First-principles data

crystal  space group  system  functional  remark  result
Na4ZnAs2  R-3m  -  HSE06 hybrid DFT  -  lattice parameter a 5.100 Å; c 25.27 Å; calculated density 2.688 g cm⁻³; mean NN distance 2.695 Å
La2Ag3Zn  Cm  -  DFT-LDA  doubtful: it includes the strain energy of another functional's geometry  E_f -0.3 eV/atom
La3YAl8  P3m1  (10-11) surface, ending in La over LaAl  r2SCAN meta-GGA  -  electron work function 2.6 eV
BBaMnO4  Pnma  -  HSE06 hybrid DFT  -  computed smallest direct gap 3.43 eV
a-Si–Al–Ti–O (24.3 at.% Si, 8 at.% Al, 2.4 at.% Ti and 65.3 at.% O)  -  -  r2SCAN meta-GGA  a learned potential made the glass  computed gap with tail states 3.510 eV
Sr2Rh5Bi4  Fmmm  -  r2SCAN meta-GGA  -  DOS at EF with SOC 0.49 per eV per atom
EuInPd  Pnma  -  r2SCAN meta-GGA  -  zz component of the Eu electric-field-gradient tensor in its principal axis system 6.52 ×10²¹ V/m²; EFG asymmetry parameter η at the Eu site 0.18; Eu quadrupolar coupling constant CQ (absolute value) 142 MHz; highest-frequency Eu NQR line 42.4 MHz; zz component of the Pd electric-field-gradient tensor in its principal axis system 9.06 ×10²¹ V/m²; EFG asymmetry parameter η at the Pd site 0.49
(100)-oriented Ag2AlBO4 surface  I-4  4.8 Å thick film  r2SCAN meta-GGA  -  surface EA 3.1 eV
Co6Ti5Zn  Immm  -  r2SCAN meta-GGA  -  magnetisation μ0M 0.30 T; spin polarization at the Fermi level 89 %
LaAl0.75Sc0.25O3/LaAlO3 on LaAl0.75Sc0.25O3(001)  -  -  a dielectric-dependent hybrid with spin–orbit coupling  this method failed a lab check: barrier for electrons  conduction band offset ΔEc (positive if lower in LaAl0.75Sc0.25O3) -0.394 eV
C7H5N4Tl  C2/c  -  r²SCAN+rVV10  -  minimum C–H interatomic distance 1.08 Å; nearest-neighbour spacing d(N–N) 1.31 Å; minimum C–N interatomic distance 1.34 Å; nearest-neighbour spacing d(C–C) 1.38 Å; minimum Tl–N interatomic distance 2.80 Å
Bi3RbS5  Pnma  300 K  r²SCAN+rVV10  -  intragrain lattice thermal conductivity along a for a grain size of 100 nm 0.42 W m⁻¹ K⁻¹; κL ∥ b (within one 100 nm grain) 1.4 W m⁻¹ K⁻¹; c-axis κph within one 100 nm crystallite 0.40 W m⁻¹ K⁻¹